Computed values

Crystal & Space group & Theory & Calculated energy band gap [eV] \\
\hline
tetragonal Fe2LaBa2O6F & No. 129 & r2SCAN+U & 2.66 \\